Simulation summary

DFT (r2SCAN) run on orthorhombic LaRh5Si2 (space group Immm) finished: average atomic basin volume of lanthanum from Bader analysis = 20.0 Å^3, average atomic basin volume of rhodium from Bader analysis = 17.7 Å^3, average atomic basin volume of silicon from Bader analysis = 10.1 Å^3
DFT (r2SCAN) run on cubic ScTiFeCo (space group F-43m) finished: average atomic basin volume of scandium from Bader analysis = 9.9 Å^3, average atomic basin volume of titanium from Bader analysis = 10.7 Å^3, average atomic basin volume of iron from Bader analysis = 17.8 Å^3, average atomic basin volume of cobalt from Bader analysis = 17.8 Å^3
DFT (r2SCAN) run on monoclinic Ca3Pd7Ga4 (space group C2/m) finished: average atomic basin volume of calcium from Bader analysis = 13.0 Å^3, average atomic basin volume of palladium from Bader analysis = 21.2 Å^3, average atomic basin volume of gallium from Bader analysis = 15.9 Å^3
DFT (r2SCAN) run on hexagonal Co3Pd (space group P6_3/mmc) finished: average atomic basin volume of cobalt from Bader analysis = 10.7 Å^3, average atomic basin volume of palladium from Bader analysis = 15.5 Å^3
DFT (r2SCAN) run on orthorhombic LaFe4Al (space group Cmmm) finished: average atomic basin volume of lanthanum from Bader analysis = 21.0 Å^3, average atomic basin volume of iron from Bader analysis = 15.9 Å^3, average atomic basin volume of aluminum from Bader analysis = 13.5 Å^3
DFT (r2SCAN) run on monoclinic La2GaAl2 (space group C2/m) finished: average atomic basin volume of lanthanum from Bader analysis = 26.2 Å^3, average atomic basin volume of gallium from Bader analysis = 31.4 Å^3, average atomic basin volume of aluminum from Bader analysis = 24.0 Å^3
r²SCAN+rVV10 run on triclinic C6H18FeHgN4S5Sb2 (space group P-1) finished: average atomic basin volume of nitrogen from Bader analysis = 11.8 Å^3, average atomic basin volume of hydrogen from Bader analysis = 5.4 Å^3, average atomic basin volume of mercury from Bader analysis = 24.3 Å^3, average atomic basin volume of iron from Bader analysis = 11.8 Å^3, average atomic basin volume of antimony from Bader analysis = 25.9 Å^3, average atomic basin volume of carbon from Bader analysis = 7.6 Å^3
DFT (r2SCAN) run on orthorhombic Y5Pd2Ga4 (space group Pbam) finished: average atomic basin volume of yttrium from Bader analysis = 16.5 Å^3, average atomic basin volume of palladium from Bader analysis = 24.6 Å^3, average atomic basin volume of gallium from Bader analysis = 27.6 Å^3
DFT (r2SCAN) run on tetragonal HoNiB4 (space group I4/mmm) finished: average atomic basin volume of holmium from Bader analysis = 13.8 Å^3, average atomic basin volume of nickel from Bader analysis = 11.2 Å^3, average atomic basin volume of boron from Bader analysis = 8.6 Å^3
r²SCAN+rVV10 run on monoclinic NpHCl5 (space group C2/c) finished: average atomic basin volume of neptunium from Bader analysis = 18.7 Å^3, average atomic basin volume of hydrogen from Bader analysis = 2.6 Å^3, average atomic basin volume of chlorine from Bader analysis = 32.0 Å^3
DFT (r2SCAN) run on orthorhombic KHoMo2O8 (space group Pbcn) finished: average atomic basin volume of potassium from Bader analysis = 20.6 Å^3, average atomic basin volume of holmium from Bader analysis = 12.5 Å^3, average atomic basin volume of molybdenum from Bader analysis = 9.9 Å^3, average atomic basin volume of oxygen from Bader analysis = 15.7 Å^3
r²SCAN+rVV10 run on tetragonal Zr5Bi4 (space group I4/m) finished: average atomic basin volume of zirconium from Bader analysis = 18.7 Å^3, average atomic basin volume of bismuth from Bader analysis = 37.3 Å^3